{"formula": "tetragonal Hf4NbIn3", "sg": "P4/mmm", "xc": "r2SCAN", "field gradient Vzz (Nb) [×10²¹ V/m²]": 13.7, "field gradient's asymmetry (Nb)": 0.00, "quadrupole coupling size (Nb) [MHz]": 106, "highest NQR line (Nb) [MHz]": 17.7}